r2SCAN+rVV10 run on HgBe7Te8 (space group Cm, no. 8) finished: cell volume = 765.4 Å³, number of formula units Z = 2, volume per atom = 23.92 Å³
r²SCAN run on Ca2RuRhSi2 (space group P-4m2, no. 115) finished: cell volume (Z = 1) = 118.5 Å³, volume per atom = 19.75 Å³
r2SCAN+rVV10 run on C10H9ClN4OS (space group P-1, no. 2) finished: cell volume = 539.8 Å³, number of formula units Z = 2, volume per atom = 10.38 Å³
r²SCAN run on Ca2ScSbO6 (space group P21/m) finished: cell volume (Z = 2) = 244.2 Å³, volume per atom = 12.21 Å³
GGA-PBEsol run on PTeSe (space group C2/m, no. 12) finished: cell volume (12 atoms) = 277.8 Å³, volume per atom = 23.15 Å³
r²SCAN run on Pt5BeSi2 (space group P4/nmm, no. 129) finished: cell volume (16 atoms) = 231.2 Å³
r²SCAN run on MgCuZn4 (space group Pmma, no. 51) finished: cell volume = 175.6 Å³, number of formula units Z = 2
r²SCAN run on In2Cr6Se5S7 (space group Imm2, no. 44) finished: cell volume (80 atoms) = 1729 Å³, volume per atom = 21.61 Å³